We ran PBEsol on rhombohedral LuCoH6 (space group R-3m, no. 166) and found that its B0 is 95 GPa.
We ran r²SCAN+rVV10 on ruthenium dioxide (100) deposited on AlTi4N3 (0001) and found that its work of interfacial separation is 5.96 J/m^2, its shortest nearest-neighbor distance across the interface is 1.90 Å and its work function of RuO2 minus that of AlTi4N3 is 0.91 eV.